First-principles data

When Ti2S3 (space group P-31c) is calculated with r2SCAN meta-GGA, the imaginary dielectric function ε2 (interband only) at 3 eV is 7.2 and the imaginary dielectric function ε2 (interband only) at 5 eV is 8.2.
We ran r2SCAN meta-GGA on InAu2Y2 (space group P4/mbm) and found that its imaginary dielectric function ε2 (interband only) at 3 eV is 14 and its imaginary dielectric function ε2 (interband only) at 5 eV is 5.6.
When Ir2NiCo (space group C2/m) is calculated with r2SCAN meta-GGA, the imaginary dielectric function ε2 (interband only) at 0.5 eV is 105, the imaginary dielectric function ε2 (interband only) at 0.75 eV is 87, the imaginary dielectric function ε2 (interband only) at 1 eV is 58, the imaginary dielectric function ε2 (interband only) at 1.25 eV is 47, the imaginary dielectric function ε2 (interband only) at 1.5 eV is 41 and the imaginary dielectric function ε2 (interband only) at 2 eV is 26.
When AuPdLaCa (space group Amm2) is calculated with r2SCAN meta-GGA, the imaginary dielectric function ε2 (interband only) at 3 eV is 8.8 and the imaginary dielectric function ε2 (interband only) at 5 eV is 6.4.
When Am (space group P63/mmc) is calculated with r2SCAN meta-GGA, the imaginary dielectric function ε2 (interband only) at 0.5 eV is 52, the imaginary dielectric function ε2 (interband only) at 0.75 eV is 43, the imaginary dielectric function ε2 (interband only) at 1 eV is 35, the imaginary dielectric function ε2 (interband only) at 1.25 eV is 32, the imaginary dielectric function ε2 (interband only) at 1.5 eV is 25 and the imaginary dielectric function ε2 (interband only) at 2 eV is 20.
When Pd3IrY4 (space group Pmm2) is calculated with r2SCAN meta-GGA, the imaginary dielectric function ε2 (interband only) at 0.5 eV is 33, the imaginary dielectric function ε2 (interband only) at 0.75 eV is 25, the imaginary dielectric function ε2 (interband only) at 1 eV is 21, the imaginary dielectric function ε2 (interband only) at 1.25 eV is 20, the imaginary dielectric function ε2 (interband only) at 1.5 eV is 23 and the imaginary dielectric function ε2 (interband only) at 2 eV is 17.
When Pt2Ni5Mo2 (space group C2/m) is calculated with r2SCAN meta-GGA, the imaginary dielectric function ε2 (interband only) at 3 eV is 22 and the imaginary dielectric function ε2 (interband only) at 5 eV is 7.3.
We ran r2SCAN meta-GGA on CaMg15In4 (space group P4/mmm) and found that its imaginary dielectric function ε2 (interband only) at 0.5 eV is 165, its imaginary dielectric function ε2 (interband only) at 0.75 eV is 84, its imaginary dielectric function ε2 (interband only) at 1 eV is 51, its imaginary dielectric function ε2 (interband only) at 1.25 eV is 45, its imaginary dielectric function ε2 (interband only) at 1.5 eV is 36 and its imaginary dielectric function ε2 (interband only) at 2 eV is 15.
When Ga3Pt4TaCa2 (space group P-4m2) is calculated with r2SCAN meta-GGA, the imaginary dielectric function ε2 (interband only) at 3 eV is 9.9 and the imaginary dielectric function ε2 (interband only) at 5 eV is 7.3.
We ran r2SCAN meta-GGA on Ir4La2GeSb3 (space group P-4m2) and found that its imaginary dielectric function ε2 (interband only) at 3 eV is 11 and its imaginary dielectric function ε2 (interband only) at 5 eV is 8.5.
When Sn7Ir3 (space group Im-3m) is calculated with r2SCAN meta-GGA, the imaginary dielectric function ε2 (interband only) at 3 eV is 28 and the imaginary dielectric function ε2 (interband only) at 5 eV is 16.
We ran r2SCAN meta-GGA on PdRhFe2 (space group P4/mmm) and found that its imaginary dielectric function ε2 (interband only) at 0.5 eV is 25, its imaginary dielectric function ε2 (interband only) at 0.75 eV is 15, its imaginary dielectric function ε2 (interband only) at 1 eV is 19, its imaginary dielectric function ε2 (interband only) at 1.25 eV is 18, its imaginary dielectric function ε2 (interband only) at 1.5 eV is 24 and its imaginary dielectric function ε2 (interband only) at 2 eV is 28.
We ran r2SCAN meta-GGA on Mg6Ni7Al16 (space group Fm-3m) and found that its imaginary dielectric function ε2 (interband only) at 0.5 eV is 66, its imaginary dielectric function ε2 (interband only) at 0.75 eV is 38, its imaginary dielectric function ε2 (interband only) at 1 eV is 45, its imaginary dielectric function ε2 (interband only) at 1.25 eV is 46, its imaginary dielectric function ε2 (interband only) at 1.5 eV is 47 and its imaginary dielectric function ε2 (interband only) at 2 eV is 28.
When IrRhY (space group Imma) is calculated with r2SCAN meta-GGA, the imaginary dielectric function ε2 (interband only) at 0.5 eV is 84, the imaginary dielectric function ε2 (interband only) at 0.75 eV is 71, the imaginary dielectric function ε2 (interband only) at 1 eV is 58, the imaginary dielectric function ε2 (interband only) at 1.25 eV is 53, the imaginary dielectric function ε2 (interband only) at 1.5 eV is 46 and the imaginary dielectric function ε2 (interband only) at 2 eV is 32.
When AuRhNiHf (space group Pmmm) is calculated with r2SCAN meta-GGA, the imaginary dielectric function ε2 (interband only) at 3 eV is 30 and the imaginary dielectric function ε2 (interband only) at 5 eV is 6.9.
We ran r2SCAN meta-GGA on Hg2Na (space group P6/mmm) and found that its imaginary dielectric function ε2 (interband only) at 0.5 eV is 0.23, its imaginary dielectric function ε2 (interband only) at 0.75 eV is 0.18, its imaginary dielectric function ε2 (interband only) at 1 eV is 0.36, its imaginary dielectric function ε2 (interband only) at 1.25 eV is 0.87, its imaginary dielectric function ε2 (interband only) at 1.5 eV is 7.1 and its imaginary dielectric function ε2 (interband only) at 2 eV is 14.